{"formula": "PtPdNi", "sg": "Cmcm", "xc": "r2SCAN + SOC", "magnetocrystalline anisotropy constant [MJ/m³]": 0.038, "magnetic anisotropy energy (MAE) [meV per magnetic atom]": 0.0099, "spin magnetization [T]": 0.46}
{"formula": "Al₆Cd₂ZnW₃", "sg": "Fmmm", "xc": "r2SCAN+SOC", "mean density of states in a window of roughly ±0.4 eV centred on EF [states/eV per atom]": 0.114, "E_mix (ref. WZnAl₂ and WCdAl₂, both I4/mmm) [meV/atom]": 11.58}
{"formula": "B2 CoAl", "sg": "Pm-3m", "xc": "r2SCAN+rVV10, with independent particles", "film extinction coefficient at 193 nm": 1.95, "thin-film refractive index (n) at λ = 193 nm": 2.46}
{"formula": "SrRh2SnSb", "sg": "P4/nmm", "xc": "DFT (r2SCAN)", "ratio of absorption cross-section to particle volume for a small sphere suspended in water at wavelengths of 400 to 700 nm [μm²/μm³]": 27, "ratio of absorption cross-section to particle volume for a small sphere suspended in water at wavelengths of 700 to 1350 nm [μm²/μm³]": 5.8}
{"formula": "Pt₂PdB", "sg": "Cmcm", "xc": "DFT (r2SCAN)", "dNN(Pt–B) [Å]": 2.22, "dNN(Pd–B) [Å]": 2.27}
{"formula": "PtIrCa₆", "sg": "P3̄1c", "xc": "DFT (r2SCAN)", "bare Drude plasma energy [eV]": 2.30, "lowest plasmon frequency [eV]": 9.92, "−Re(ε)/Im(ε) at a wavelength of 633 nm": 0.69, "solar absorptance αs (opaque) [%]": 41, "daylight transmittance of a 10 nm film [%]": 49, "bandwidth of hyperbolic dispersion [eV]": 0.00}
{"formula": "MoAl₂O₆", "sg": "P4₂/mnm", "case": "calculated at 600 K", "xc": "DFT (r2SCAN)", "cutoff frequency for 50% of the phonon heat transport in 100 nm grains [1/cm]": 130, "cutoff frequency for 90% of the phonon heat transport in 100 nm grains [1/cm]": 356}
{"formula": "Ba₃V₂O₁₈P₄", "sg": "P1̄", "case": "oxygen vacancy defect (Va_O), 2i site, fractional coordinates 0.47, 0.02, 0.19, in equilibrium with the competing phases the host would decompose into", "xc": "r2SCAN with HSE06 band edges", "remark": "further charges may be stable", "energy of formation for net charge +2 with the electron chemical potential at the VBM [eV]": -2.78, "energy of formation for net charge +1 with the electron chemical potential at the VBM [eV]": -1.08}
{"formula": "Ti₃Sc", "sg": "P6₃/mmc", "xc": "DFT (r2SCAN)", "shear modulus G [GPa]": 44.9, "Young modulus [GPa]": 115, "ν": 0.28, "theoretical density [g cm⁻³]": 4.15, "incompressibility K [GPa]": 87.6, "universal anisotropy index A^U": 0.05}
{"formula": "LaIn4", "sg": "Cmmm", "xc": "DFT (r2SCAN)", "theoretical density [g cm⁻³]": 7.37, "formation energy with respect to competing phases [meV/atom]": 23, "atomization energy per atom [eV/atom]": 3.17, "total DOS at the Fermi energy [per eV per atom]": 0.41}
{"formula": "EuYbSi4N7", "sg": "P63mc", "xc": "DFT (r2SCAN)", "net magnetic moment μ [μ_B/atom]": 0.00}
{"formula": "gypsum (CaSO₄·2H₂O)", "xc": "hybrid DFT (HSE06)", "theoretical band gap [eV]": 7.57}
{"formula": "MoSi₂(001) grown on AgTaF₆(001)", "xc": "r2SCAN+rVV10", "shortest interatomic distance across the interface [Å]": 1.88, "interfacial dipole shift [eV]": 0.35}
{"formula": "Al₃Pt₅", "sg": "Pbam", "xc": "DFT (r2SCAN)", "volume [A^3/atom]": 14.5}
{"formula": "Rb2MgU2S6", "sg": "C2/m", "xc": "r2SCAN+rVV10", "magnetic polarization J [T]": 0.15, "spin polarization at the Fermi level [%]": 100}
{"formula": "MnFe2Pt", "sg": "R-3m", "case": "on the lattice of MnFe2Ni", "xc": "BEEF-vdW", "net magnetic moment μ [μ_B/atom]": 2.13}